DFT results

Cs2AgIrCl6 (Fm-3m) by r2SCAN + spin-orbit coupling → SOC-induced valence-band spin splitting 0.00 meV, VB spin-splitting coefficient α 0.00 eV Å, conduction band spin-splitting energy 0.00 meV, conduction-band spin-splitting coefficient α 0.00 eV Å
SrTe2O6 (#149) by r2SCAN + spin-orbit coupling → SOC-induced valence-band spin splitting 5 meV, conduction band spin-splitting energy 0.00 meV, conduction-band spin-splitting coefficient α 0.07 eV Å
C12H8BrCuN2 (#2) by r2SCAN + spin-orbit coupling → SOC-induced valence-band spin splitting 0.00 meV, VB spin-splitting coefficient α 0.00 eV Å, conduction band spin-splitting energy 0.00 meV, conduction-band spin-splitting coefficient α 0.00 eV Å
CsSbBrF3 (P-1) by r2SCAN + spin-orbit coupling → SOC-induced valence-band spin splitting 0.00 meV, VB spin-splitting coefficient α 0.00 eV Å, conduction band spin-splitting energy 0.00 meV, conduction-band spin-splitting coefficient α 0.00 eV Å
YAuSe2 (#31) by r2SCAN + spin-orbit coupling → SOC-induced valence-band spin splitting 3 meV, conduction band spin-splitting energy 12 meV, conduction-band spin-splitting coefficient α 0.38 eV Å
NaAuThTe3 (Cmcm) by r2SCAN + spin-orbit coupling → SOC-induced valence-band spin splitting 0.00 meV, VB spin-splitting coefficient α 0.00 eV Å, conduction band spin-splitting energy 0.00 meV, conduction-band spin-splitting coefficient α 0.00 eV Å
FrLiI2 (#129) by r2SCAN + spin-orbit coupling → SOC-induced valence-band spin splitting 0.00 meV, VB spin-splitting coefficient α 0.00 eV Å, conduction band spin-splitting energy 0.00 meV, conduction-band spin-splitting coefficient α 0.00 eV Å
RbAs2Se4 (#2) by r2SCAN + spin-orbit coupling → SOC-induced valence-band spin splitting 0.00 meV, VB spin-splitting coefficient α 0.00 eV Å, conduction band spin-splitting energy 0.00 meV, conduction-band spin-splitting coefficient α 0.00 eV Å
Pb2(CN2)Br2 (C2/m) by r2SCAN + spin-orbit coupling → SOC-induced valence-band spin splitting 0.00 meV, VB spin-splitting coefficient α 0.00 eV Å, conduction band spin-splitting energy 0.00 meV, conduction-band spin-splitting coefficient α 0.00 eV Å
Hg2CdZnS4 (#121) by r2SCAN + spin-orbit coupling → SOC-induced valence-band spin splitting 3 meV, VB spin-splitting coefficient α 0.22 eV Å, conduction band spin-splitting energy 0.00 meV, conduction-band spin-splitting coefficient α 0.07 eV Å
C10H14LiN5O3 (#2) by r2SCAN + spin-orbit coupling → SOC-induced valence-band spin splitting 0.00 meV, VB spin-splitting coefficient α 0.00 eV Å, conduction band spin-splitting energy 0.00 meV, conduction-band spin-splitting coefficient α 0.00 eV Å
Ca3SeO6 (#148) by r2SCAN + spin-orbit coupling → SOC-induced valence-band spin splitting 0.00 meV, VB spin-splitting coefficient α 0.00 eV Å, conduction band spin-splitting energy 0.00 meV, conduction-band spin-splitting coefficient α 0.00 eV Å